Computed values

Formula & Symmetry & Functional & Remark & Result \\
\hline
CaZn10In & Pmmm & DFT (r2SCAN) & - & resistivity × MFP, worst axis 13.9 ×10⁻¹⁶ Ω m² \\
C₁₁H₁₂O₄ & No. 9 & r²SCAN+rVV10 & - & ΔE_hull 227 meV/atom; cohesion energy 4.90 eV/atom; mass density 1.55 g/cm³ \\
LaY₂AcSe₄ & No. 10 & r²SCAN+rVV10 & - & position of the reflectivity dip 410 nm; reflectivity at the dip wavelength 6 % \\
BAsO₃ & No. 19 & DFT (r2SCAN) & - & mass density 3.17 g/cm³; energy above the lowest-energy combination of other phases 41 meV/atom; cohesion energy 5.38 eV/atom \\
CuAu6Ga & I4/mmm & DFT (r2SCAN) & - & average net Bader charge per Cu atom 0.36 e; average net Bader charge per Au atom -0.19 e; average net Bader charge per Ga atom 0.78 e \\
CsSiHTeSe & No. 8 & r²SCAN+rVV10 & - & calculated band-gap energy 1.44 eV \\
InGaN₂(100) [wurtzite (11-20)]/Ge(110), lattice match 2 & - & r²SCAN+rVV10 & - & W_sep 1.59 J/m2; minimum atom–atom distance between film and substrate 1.93 Å; dipole potential step across the interface -0.585 eV \\
Mo(110) on V-ended V3Si(111) (A15 structure) & - & r²SCAN+rVV10 & - & W_sep 4.66 J/m2; adhesion energy W_ad (capped at twice the metal's surface energy) 4.66 J/m2; contact angle 67 deg; metal–substrate distance 1.88 Å \\
Ca₂Pt₃O₈ & No. 12 & hybrid DFT (HSE06) & - & calculated band-gap energy 3.16 eV \\
Fm-3m LaTe(100) on I-43d Bi4Ge3O12(100) & - & r²SCAN+rVV10 & this method failed a lab check: work of separation & W_sep 1.99 J/m2 \\
bismuth tetroxide (BiO₂) & No. 87 & DFT (r2SCAN) & - & distance between the nearest bismuth and oxygen atoms 2.19 Å \\
Sr₂Ag₃ZnGe₄ & No. 115 & DFT (r2SCAN) & - & atomic volume 21.4 Å3/atom \\